DFT results

* LiRb₂AsO₄ [Cmc2₁]: r2SCAN second-order elastic constant C44 11.0 GPa, second-order elastic constant C55 8.0 GPa, second-order elastic constant C66 8.1 GPa
* BiAuPtPd [F-43m]: r2SCAN ε′(633 nm) 3.1, Im(ε) at 633 nm 27
* MnTlAgTe₂ [F222], P = 1 GPa: HSE06 max. atomic spin moment m_s 4.420 μ_B
* Zn₂MgSc [P6₃/mmc]: r2SCAN lightness (L*) 77, a* -3, b* (CIELAB color) 6, CIE 1976 a,b chroma 7